## UH4C8O6 in P-1, #2
r2SCAN+rVV10 results
monolayer thickness excluding van der Waals radii: 3.35 angstrom
layer-to-layer distance in the crystal: 4.34 angstrom
distance of closest approach between atoms of different layers: 2.31 angstrom

## C6H6CoNO3P in P-1
r2SCAN+rVV10 results
monolayer thickness excluding van der Waals radii: 8.52 angstrom
layer-to-layer distance in the crystal: 8.31 angstrom
distance of closest approach between atoms of different layers: 2.16 angstrom